Task: estimate the DFT (r2SCAN) result for Ti2CuSn [P4/mmm].
Answer: net magnetic moment μ 0.00 μ_B/atom